Computed values

cubic CaKF3
functional: PBEsol
cell volume (5 atoms): 85.90 Å³

rock-salt SrTe
functional: PET-OMAD-S (machine-learned potential)
cell volume: 288.5 Å³
number of formula units Z: 4

In3BAsSb3 (R3m)
functional: PBEsol
cell volume (hexagonal axes): 688.4 Å³
number of atoms in the cell: 24

NbLaNaKO5 (P4/nmm)
functional: r²SCAN
cell volume: 277.4 Å³
number of formula units Z: 2

PdPt3Ag (C2/c)
functional: PBEsol
cell volume: 303.1 Å³
number of atoms in the cell: 20
volume per atom: 15.15 Å³

Ir4V2Ti2ScY (C222)
functional: HSE12s
cell volume: 357.7 Å³
number of formula units Z: 2

MgZnTe2 (P-4m2)
functional: PET-OMAD-S (machine-learned potential)
cell volume (4 atoms): 122.4 Å³

Pt4LaSr (C2/m)
functional: vdW-DF2
cell volume: 307.9 Å³
number of formula units Z: 2